{"formula": "YRu2As2", "sg": "I4/mmm", "xc": "r2SCAN+rVV10", "total magnetic moment per formula unit [μB]": 0.00}
{"formula": "Co2BiO6", "sg": "P-31m", "xc": "optB86b-vdW+SOC", "total magnetic moment [μB per formula unit]": 1.44}
{"formula": "Nb3Fe3Al2", "sg": "P63/mmc", "xc": "r²SCAN", "net magnetic moment [μB per formula unit]": 2.76}
{"formula": "manganese nickel nitride", "sg": "Pm-3m", "xc": "r²SCAN", "remark": "other calculations of this phase find no net moment", "net magnetisation [μB per formula unit]": 10.59}
{"formula": "Zr2TlC", "sg": "P63/mmc", "xc": "r²SCAN", "total magnetic moment [μB per formula unit]": 0.00}
{"formula": "CaBi2O6", "sg": "P-31m", "xc": "PBE", "magnetic moment [μB/formula unit]": 0.00}
{"formula": "Sr2Ca2NF5", "sg": "Immm", "xc": "r2SCAN+rVV10", "total spin moment [μB/formula unit]": 0.00}
{"formula": "CaAu2O4", "sg": "I41/a", "xc": "r²SCAN", "magnetic moment per formula unit [μB]": 0.00}
{"formula": "phosphorus pentasulfide", "sg": "C2", "xc": "rVV10", "magnetic moment [μB per formula unit]": 0.00}
{"formula": "UFe4Al", "sg": "F-43m", "xc": "r²SCAN", "remark": "doubtful; another spin order may be lower", "net moment per formula unit [μB]": 7.11}
{"formula": "Ca4Al6O12Te", "sg": "I-43m", "xc": "r²SCAN", "net moment per formula unit [μB]": 0.00}
{"formula": "Au4SiO4", "sg": "P42/nmc", "xc": "r²SCAN", "net magnetic moment [μB per formula unit]": 0.00}
{"formula": "Ga4AsP3", "sg": "P-43m", "xc": "HSE06", "magnetic moment [μB per formula unit]": 0.00}
{"formula": "Mn3Fe6Ga3Ge2", "sg": "P4mm", "xc": "r²SCAN", "total spin moment [μB/formula unit]": 0.00}
{"formula": "MgZnO2", "sg": "Pmmn", "xc": "r²SCAN", "net magnetisation [μB per formula unit]": 0.00}
{"formula": "Zr3Al3C5", "sg": "P63/mmc", "xc": "PBEsol", "net magnetisation [μB per formula unit]": 0.00}
{"formula": "AcAlP2", "sg": "Pnma", "xc": "r²SCAN", "total magnetic moment [μB/formula unit]": 0.00}
{"formula": "Nb6IrSi", "sg": "C2", "xc": "r²SCAN", "magnetic moment [μB per formula unit]": 0.00}
{"formula": "Ti3CuAl2", "sg": "P2/m", "xc": "PBEsol", "magnetic moment per formula unit [μB]": 0.00}
{"formula": "barium cuprate", "sg": "P3121", "xc": "r2SCAN+U", "net magnetic moment [μB/formula unit]": 1.0}
{"formula": "sudburyite (palladium antimonide)", "sg": "P63/mmc", "xc": "r2SCAN+rVV10", "magnetic moment [μB/formula unit]": 0.00}
{"formula": "Nb3Ag5", "sg": "P4/nmm", "xc": "r²SCAN", "net moment per formula unit [μB]": 0.00}
{"formula": "Ta3B2", "sg": "P4/mbm", "xc": "r²SCAN", "magnetic moment per formula unit [μB]": 0.00}
{"formula": "SrPdPuS3", "sg": "P21/m", "xc": "r²SCAN", "net magnetisation [μB per formula unit]": 4.51}
{"formula": "Mg3HgSe4", "sg": "Pmn21", "xc": "r2SCAN+rVV10", "total spin moment per formula unit [μB]": 0.00}
{"formula": "W2OsB2", "sg": "Pnnm", "xc": "r2SCAN+rVV10", "magnetic moment [μB per formula unit]": 0.00}
{"formula": "divanadium hydride", "sg": "P42/nnm", "xc": "r²SCAN", "net moment per formula unit [μB]": 0.00}
{"formula": "Rb2Na4Ni2O5", "sg": "Pnnm", "xc": "r2SCAN+rVV10", "net moment per formula unit [μB]": 0.00}
{"formula": "NiPdPt2", "sg": "R-3m", "xc": "r²SCAN", "net magnetisation [μB per formula unit]": 1.9}
{"formula": "Nb8InSb", "sg": "R-3m", "xc": "r²SCAN", "net moment [μB/formula unit]": 0.00}
{"formula": "BaAc5Te8", "sg": "I-4", "xc": "r2SCAN+rVV10", "net magnetisation [μB per formula unit]": 0.00}
{"formula": "FeMnO3", "sg": "R-3", "xc": "PBE", "magnetic moment per formula unit [μB]": 1.0}